Compound	Symmetry	Method	Unit-cell volume (hexagonal axes) [Å³]	Number of formula units Z
rhombohedral In3GaAs4	R3m	PBE+D3(BJ)	665.0	3